First-principles data

[B3LYP] 3R-copper indium oxide: volume of the conventional unit cell (hexagonal axes) = 169.9 Å³, number of atoms in the cell = 12
[HSE06 hybrid DFT] Pb3As4O9 in R3m: volume of the conventional unit cell (hexagonal axes, 48 atoms) = 879.8 Å³
[rSCAN] D022 titanium trialuminide: volume of the conventional unit cell (Z = 2) = 125.0 Å³, volume per atom = 15.62 Å³
[DFT (PBEsol)] AgScSrTe3 in Cmcm: volume of the conventional unit cell (Z = 4) = 670.2 Å³, volume per atom = 27.92 Å³
[DFT (PBEsol)] wurtzite magnesium selenide: volume of the conventional unit cell = 104.6 Å³, number of formula units Z = 2
[r2SCAN meta-GGA] BaGe4O9 in C2: volume of the conventional unit cell = 365.1 Å³, number of formula units Z = 2
[PBE+D3] cubic perovskite cesium triiodogermanate: volume of the conventional unit cell = 213.7 Å³, number of atoms in the cell = 5
[HSE06 hybrid DFT] Zn3MgTe3Se in Amm2: volume of the conventional unit cell = 458.3 Å³, number of atoms in the cell = 16